First-principles data

[r²SCAN] Ca4MnS5 (P4/nmm): M_tot per f.u. = 0.00 μ_B